DFT results

With r2SCAN with HSE06 band edges, we obtain for Mg on Y's site in YSc3O6 (Ia-3) a 0–0 transition energy for electron capture starting from charge state 0 of 4.49 eV, a relaxation energy for electron capture in charge state 0 of 1.20 eV, a mean phonon energy of the q → q − 1 electron-capture transition with q = 0 of 55 meV, a lower-bound estimate of the Huang–Rhys parameter S for electron trapping in charge state 0 of 21.7, a classical energy barrier to non-radiative electron capture by the defect in charge state 0 of 2.26 eV and a peak photon energy emitted if electron capture by the 0 charge state is radiative of 3.29 eV. Calculations on Li on Sr's site in SrLaInO4 (Pca21) with r2SCAN with HSE06 band edges yield a 0–0 transition energy for electron capture starting from charge state 0 of 3.38 eV, a relaxation energy for electron capture in charge state 0 of 1.14 eV, a mean phonon energy of the q → q − 1 electron-capture transition with q = 0 of 44 meV, a lower-bound estimate of the Huang–Rhys parameter S for electron trapping in charge state 0 of 25.9, a classical energy barrier to non-radiative electron capture by the defect in charge state 0 of 1.10 eV and a peak photon energy emitted if electron capture by the 0 charge state is radiative of 2.24 eV.